- BN (space group No. 194): r²SCAN+rVV10 E − EWZ 1842 meV/atom
- ZnSe: LAK E − EWZ -4.78 meV/atom
- CdSe (space group No. 225): r²SCAN E − EWZ 106.7 meV/atom